Simulation summary

crystal & space group & system & functional & remark & result \\
\hline
NbVMo & P3m1 & - & DFT-LDA & - & DOS near E_F (about ±0.2 eV) 1.032 states/eV per atom; ⟨v_F⟩ 4.109 10⁵ m/s \\
nickel germanide (NiGe) & C2/m & +1.5% biaxial strain in the (001) plane & DFT-LDA & - & DOS near E_F (about ±0.2 eV) 0.422 states/eV per atom \\
TiSnSe2Te2 & P2/m & 2D sheet, 2 layers & HSE06+D3(BJ) & doubtful: the k-mesh, or the interpolation on it, may be too coarse & DOS near E_F (about ±0.2 eV) 0.189 states/eV per atom \\
Ag9Cu & P4/m & (101) surface, 13.5 Å film & r2SCAN meta-GGA & doubtful: the k-mesh, or the interpolation on it, may be too coarse & DOS near E_F (about ±0.2 eV) 0.284 states/eV per atom \\
TiSi & P213 & - & r2SCAN+rVV10 & - & DOS near E_F (about ±0.2 eV) 0.863 states/eV per atom \\
A15 Nb3Si & - & - & rev-vdW-DF2 & - & DOS near E_F (about ±0.2 eV) 1.363 states/eV per atom \\
SmOBr & P4/nmm & - & TM & - & DOS near E_F (about ±0.2 eV) 1.666 states/eV per atom; electron spin polarization in an energy window around E_F 100 %; largest local magnetic moment (spin contribution) 4.957 μ_B \\
ordered Mg0.4Hg0.4Zn0.2Te & R3m & - & HSE06 hybrid DFT & - & DOS near E_F (about ±0.2 eV) 0.339 states/eV per atom \\
Au3Ag3Al2 & P-62m & - & LAK & - & DOS near E_F (about ±0.2 eV) 0.213 states/eV per atom \\
LaCrSi & P4/nmm & - & DFT (PBEsol) & - & DOS near E_F (about ±0.2 eV) 0.840 states/eV per atom; electron spin polarization in an energy window around E_F -34.47 %; largest local magnetic moment (spin contribution) 2.246 μ_B \\
ScNiZn4 & P-6m2 & - & WC & - & DOS near E_F (about ±0.2 eV) 0.519 states/eV per atom \\
ScRhGe & P-62m & +1.6% uniaxial strain along [11-20], other dimensions held & r2SCAN+rVV10 & - & DOS near E_F (about ±0.2 eV) 0.374 states/eV per atom; strain energy 3.378 meV/atom; applied uniaxial stress (σ > 0 for tension) 4.079 GPa \\
Hf2CrRh & P4/mmm & - & DFT (PBEsol) & - & DOS near E_F (about ±0.2 eV) 0.738 states/eV per atom; ⟨v_F⟩ 3.025 10⁵ m/s; electron spin polarization in an energy window around E_F -42.98 %; largest local magnetic moment (spin contribution) 0.988 μ_B \\
CaAg2PbSSe3 & P1 & at 1.5 GPa & r2SCAN meta-GGA & - & DOS near E_F (about ±0.2 eV) 0.450 states/eV per atom \\
ZrV2CN2 & Imm2 & - & HSE06 hybrid DFT & - & DOS near E_F (about ±0.2 eV) 0.408 states/eV per atom \\
Y2RuZnC & P4/mmm & - & AM05 & - & DOS near E_F (about ±0.2 eV) 0.320 states/eV per atom \\